Within PBEsol, ZrHf2C3 in C2/m, monoclinic is found to have a unit cell volume (Z = 4) of 297.2 Å³.
GaKTe2 in I4/mcm, tetragonal was studied in r2SCAN+rVV10, where its unit cell volume (16 atoms) equals 504.0 Å³.
Within r2SCAN, Ti2ZrRb2O7 in P21/m, monoclinic is found to have a unit cell volume of 356.6 Å³, a number of atoms in the cell of 24 and a volume per atom of 14.86 Å³.
Tl3Ga3SSe5 in Cm was studied in rVV10, where its unit cell volume (24 atoms) equals 685.5 Å³.
TlFeRuTa in F-43m, cubic was studied in r2SCAN, where its unit cell volume equals 246.8 Å³, its number of formula units Z equals 4 and its volume per atom equals 15.42 Å³.
Within r2SCAN+SOC, AgTi4SiN2 in P-6m2, hexagonal is found to have a unit cell volume (Z = 1) of 103.0 Å³.
Within r2SCAN+rVV10, Nb3SbS6 in P63/mcm, hexagonal is found to have a unit cell volume (Z = 2) of 397.2 Å³ and a volume per atom of 19.86 Å³.
Within rev-vdW-DF2, SnMoW2S8 in P-6m2, hexagonal is found to have a unit cell volume (12 atoms) of 228.5 Å³.
minyulite (KAl2(PO4)2F·4H2O) was studied in HSE06+D3, where its unit cell volume (Z = 2) equals 490.4 Å³.
Within PET-MAD-S 1.6 (machine-learned potential), digallium tritelluride (Ga2Te3) in Cc, monoclinic is found to have a unit cell volume (Z = 4) of 637.3 Å³.
Pb6STe5 in C2/m, monoclinic was studied in PBEsol, where its unit cell volume equals 763.4 Å³ and its number of atoms in the cell equals 24.
CuNi9Zr2 in P4/mmm, tetragonal was studied in r2SCAN, where its unit cell volume equals 145.6 Å³ and its number of formula units Z equals 1.
Within r2SCAN, Mo3Zr2B14 in P-6m2, hexagonal is found to have a unit cell volume of 171.2 Å³ and a number of atoms in the cell of 19.
Co in R-3m was studied in PBEsol, where its unit cell volume (hexagonal axes) equals 93.57 Å³, its number of atoms in the cell equals 9 and its volume per atom equals 10.40 Å³.
Within PET-OMAD-S (machine-learned potential), RuMoRbAs2 in I-4m2, tetragonal is found to have a unit cell volume of 225.7 Å³, a number of formula units Z of 2 and a volume per atom of 22.57 Å³.
Within r2SCAN, TiWSiGe3 in C2, monoclinic is found to have a unit cell volume of 180.8 Å³ and a number of atoms in the cell of 12.
Within optB86b-vdW, CsLaCuTe3 in Cmcm is found to have a unit cell volume (Z = 4) of 876.0 Å³ and a volume per atom of 36.50 Å³.
Within PET-OMAD-S (machine-learned potential), Sn2Zn2S3Se in R3m, rhombohedral is found to have a unit cell volume (hexagonal axes) of 521.1 Å³ and a number of formula units Z of 3.
Sn3BaS4 in P21/c, monoclinic was studied in r2SCAN+rVV10, where its unit cell volume (32 atoms) equals 855.7 Å³.
Na6CS in P-6m2, hexagonal was studied in PBE, where its unit cell volume equals 176.1 Å³ and its number of atoms in the cell equals 8.
Within revTPSS, ZnCs2Ge3Te8 in P212121, orthorhombic is found to have a unit cell volume (56 atoms) of 2073 Å³.
Within PBEsol, Al2Cd2La in I4/mmm, tetragonal is found to have a unit cell volume (Z = 2) of 224.9 Å³ and a volume per atom of 22.49 Å³.
Within PET-OMat-S (machine-learned potential), NiTiZrSi3 in Amm2, orthorhombic is found to have a unit cell volume of 181.8 Å³, a number of atoms in the cell of 12 and a volume per atom of 15.15 Å³.
Within r2SCAN+rVV10, Mo15Cs3Te17 in P63/m, hexagonal is found to have a unit cell volume (70 atoms) of 1968 Å³ and a volume per atom of 28.11 Å³.